{"compound": "ordered Sn0.5Ge0.5S0.5Se1.5", "space_group": "Pm, monoclinic", "method": "r2SCAN+D3(BJ)", "energy of mixing ΔE_mix (reference states: Sn2SSe3 and Ge2SSe3, both in space group Pmn21) [meV atom⁻¹]": 20.04}